Simulation summary

Task: estimate the DFT (r2SCAN) result for Cs2PdC2 (P-3m1) (at 300 K).
Answer: median group speed of heat-carrying modes in the direction of best heat conduction 8.1 km/s and median lifetime of phonons carrying heat along the best-conducting direction 2.5 ps

Task: estimate the DFT (r2SCAN) result for PtSnO4 (I41md) (at 300 K).
Answer: median speed of heat-carrying phonons 3.3 km/s

Q: What does r²SCAN+rVV10 give for Ga3AsSe3 (Cm) (at 300 K)?
A: The median phonon group velocity (heat-carrying modes, minimum-κ direction) is 1.4 km/s and the median heat-carrier lifetime in the least thermally conductive direction is 34 ps.

Q: What does r²SCAN+U give for Mg7FeSi4O16 (P-1) (at 300 K)?
A: The median phonon group velocity (heat-carrying modes, minimum-κ direction) is 3.0 km/s and the median heat-carrier lifetime in the least thermally conductive direction is 7.8 ps.